Simulation summary

crystal; space group; theory; result; expt.
Tl3PS4; Pnma; r2SCAN+rVV10; "E_hull 0.0 meV atom⁻¹; cohesion energy 3.38 eV/atom; ρ 6.06 g/cm^3; E_form (SOC) -0.456 eV/atom"; density 6.04 g/cm³ (K3PS4 type, X-ray density, X-ray diffraction)
rhombohedral Li4O8Pb3; R-3m, rhombohedral; r2SCAN meta-GGA; "E_hull 45 meV atom⁻¹; cohesion energy 3.91 eV/atom; ρ 6.84 g/cm^3; E_form (SOC) -1.366 eV/atom"; -
cubic NiO6PuRa2; Fm-3m, cubic; r2SCAN+U; "E_hull 0.0 meV atom⁻¹; ρ 9.51 g/cm^3"; -
tetragonal RbSe2Tl; I4/mcm, tetragonal; r2SCAN+rVV10; "E_hull 0.0 meV atom⁻¹; cohesion energy 2.96 eV/atom; ρ 6.10 g/cm^3; E_form (SOC) -0.812 eV/atom"; -